{"compound": "NiPd5Al6", "space_group": "No. 71", "method": "r2SCAN", "interband ε2 (0.5 eV)": 28, "interband ε2 (0.75 eV)": 7.0, "interband ε2 (1 eV)": 3.2, "interband ε2 (1.25 eV)": 1.9, "interband ε2 (1.5 eV)": 1.3, "interband ε2 (2 eV)": 2.6}
{"compound": "Ca3Ru", "space_group": "No. 62", "method": "r2SCAN", "interband ε2 (3 eV)": 7.5, "interband ε2 (5 eV)": 2.4}
{"compound": "Ti8C3N2", "space_group": "C2/m", "method": "r2SCAN", "interband ε2 (3 eV)": 12, "interband ε2 (5 eV)": 9.2}
{"compound": "Mg3AlSn2", "space_group": "No. 65", "method": "r2SCAN", "interband ε2 (0.5 eV)": 43, "interband ε2 (0.75 eV)": 30, "interband ε2 (1 eV)": 39, "interband ε2 (1.25 eV)": 35, "interband ε2 (1.5 eV)": 20, "interband ε2 (2 eV)": 26}
{"compound": "Pd4Au5Ga", "space_group": "C2/m", "method": "r2SCAN", "interband ε2 (3 eV)": 9.6, "interband ε2 (5 eV)": 5.5}
{"compound": "La4Rh2I", "space_group": "No. 166", "method": "r2SCAN+rVV10", "interband ε2 (3 eV)": 11, "interband ε2 (5 eV)": 7.5}
{"compound": "Pt5Be4Zn", "space_group": "No. 123", "method": "r2SCAN", "interband ε2 (3 eV)": 11, "interband ε2 (5 eV)": 6.8}
{"compound": "Sr2Mg4InGe3", "space_group": "No. 115", "method": "r2SCAN", "interband ε2 (3 eV)": 21, "interband ε2 (5 eV)": 5.5}
{"compound": "SrMgPdAg", "space_group": "R3m", "method": "r2SCAN", "interband ε2 (0.5 eV)": 55, "interband ε2 (0.75 eV)": 64, "interband ε2 (1 eV)": 28, "interband ε2 (1.25 eV)": 13, "interband ε2 (1.5 eV)": 7.6, "interband ε2 (2 eV)": 4.9}
{"compound": "DyCuPb", "space_group": "No. 194", "method": "r2SCAN", "interband ε2 (0.5 eV)": 18, "interband ε2 (0.75 eV)": 21, "interband ε2 (1 eV)": 50, "interband ε2 (1.25 eV)": 29, "interband ε2 (1.5 eV)": 25, "interband ε2 (2 eV)": 16}
{"compound": "Zr2TaZn", "space_group": "Pmmm", "method": "r2SCAN", "interband ε2 (0.5 eV)": 48, "interband ε2 (0.75 eV)": 37, "interband ε2 (1 eV)": 39, "interband ε2 (1.25 eV)": 37, "interband ε2 (1.5 eV)": 30, "interband ε2 (2 eV)": 22}
{"compound": "TmZrSb", "space_group": "No. 139", "method": "r2SCAN", "interband ε2 (3 eV)": 12, "interband ε2 (5 eV)": 10}
{"compound": "GdRh2B2C", "space_group": "I4/mmm", "method": "r2SCAN", "interband ε2 (0.5 eV)": 25, "interband ε2 (0.75 eV)": 24, "interband ε2 (1 eV)": 22, "interband ε2 (1.25 eV)": 23, "interband ε2 (1.5 eV)": 20, "interband ε2 (2 eV)": 18}
{"compound": "MgNb3Se6", "space_group": "No. 182", "method": "r2SCAN", "interband ε2 (3 eV)": 9.0, "interband ε2 (5 eV)": 11}
{"compound": "UN", "space_group": "R-3m", "method": "r2SCAN", "interband ε2 (0.5 eV)": 27, "interband ε2 (0.75 eV)": 24, "interband ε2 (1 eV)": 25, "interband ε2 (1.25 eV)": 20, "interband ε2 (1.5 eV)": 17, "interband ε2 (2 eV)": 22}
{"compound": "La6SeS5", "space_group": "No. 12", "method": "r2SCAN+rVV10", "interband ε2 (0.5 eV)": 26, "interband ε2 (0.75 eV)": 9.7, "interband ε2 (1 eV)": 4.8, "interband ε2 (1.25 eV)": 2.7, "interband ε2 (1.5 eV)": 2.1, "interband ε2 (2 eV)": 1.6}
{"compound": "K2In3Cl8", "space_group": "No. 12", "method": "r2SCAN+rVV10", "interband ε2 (3 eV)": 0.35, "interband ε2 (5 eV)": 2.5}
{"compound": "LaRh6GeAs3", "space_group": "P-6m2", "method": "r2SCAN", "interband ε2 (3 eV)": 15, "interband ε2 (5 eV)": 8.9}
{"compound": "MgAgGa2", "space_group": "P4/mmm", "method": "r2SCAN", "interband ε2 (0.5 eV)": 43, "interband ε2 (0.75 eV)": 28, "interband ε2 (1 eV)": 16, "interband ε2 (1.25 eV)": 14, "interband ε2 (1.5 eV)": 23, "interband ε2 (2 eV)": 22}
{"compound": "Sr4Pd2Bi5", "space_group": "No. 10", "method": "r2SCAN+rVV10", "interband ε2 (0.5 eV)": 56, "interband ε2 (0.75 eV)": 33, "interband ε2 (1 eV)": 29, "interband ε2 (1.25 eV)": 20, "interband ε2 (1.5 eV)": 15, "interband ε2 (2 eV)": 11}
{"compound": "Sc3Mg4Pd4", "space_group": "No. 71", "method": "r2SCAN", "interband ε2 (0.5 eV)": 108, "interband ε2 (0.75 eV)": 67, "interband ε2 (1 eV)": 43, "interband ε2 (1.25 eV)": 29, "interband ε2 (1.5 eV)": 17, "interband ε2 (2 eV)": 9.8}
{"compound": "Ca2YSe3", "space_group": "Immm", "method": "r2SCAN+rVV10", "interband ε2 (0.5 eV)": 0.49, "interband ε2 (0.75 eV)": 0.16, "interband ε2 (1 eV)": 2.7, "interband ε2 (1.25 eV)": 1.4, "interband ε2 (1.5 eV)": 0.85, "interband ε2 (2 eV)": 0.50}
{"compound": "RhIr2Pd", "space_group": "No. 166", "method": "r2SCAN", "interband ε2 (3 eV)": 15, "interband ε2 (5 eV)": 4.3}
{"compound": "Ba2AgO2F2", "space_group": "I4/mmm", "method": "r2SCAN", "interband ε2 (3 eV)": 0.53, "interband ε2 (5 eV)": 0.71}
{"compound": "La5GaTe4", "space_group": "No. 87", "method": "r2SCAN+rVV10", "interband ε2 (0.5 eV)": 19, "interband ε2 (0.75 eV)": 11, "interband ε2 (1 eV)": 15, "interband ε2 (1.25 eV)": 11, "interband ε2 (1.5 eV)": 7.9, "interband ε2 (2 eV)": 7.1}
{"compound": "ScMg3Cu4", "space_group": "No. 123", "method": "r2SCAN", "interband ε2 (3 eV)": 9.3, "interband ε2 (5 eV)": 5.6}
{"compound": "Ba2Pt6GaAs", "space_group": "No. 166", "method": "r2SCAN", "interband ε2 (3 eV)": 13, "interband ε2 (5 eV)": 5.8}
{"compound": "Mg2Rh4GaGe", "space_group": "No. 123", "method": "r2SCAN", "interband ε2 (3 eV)": 12, "interband ε2 (5 eV)": 5.4}
{"compound": "Y5Bi4P", "space_group": "No. 87", "method": "r2SCAN+rVV10", "interband ε2 (3 eV)": 12, "interband ε2 (5 eV)": 9.9}
{"compound": "Hf2Zr3Ni2", "space_group": "No. 12", "method": "r2SCAN", "interband ε2 (3 eV)": 13, "interband ε2 (5 eV)": 8.7}
{"compound": "Hf8In2C3N3", "space_group": "No. 164", "method": "r2SCAN", "interband ε2 (3 eV)": 12, "interband ε2 (5 eV)": 7.2}
{"compound": "ScMgAuZn", "space_group": "No. 216", "method": "r2SCAN", "interband ε2 (0.5 eV)": 40, "interband ε2 (0.75 eV)": 57, "interband ε2 (1 eV)": 39, "interband ε2 (1.25 eV)": 27, "interband ε2 (1.5 eV)": 12, "interband ε2 (2 eV)": 7.7}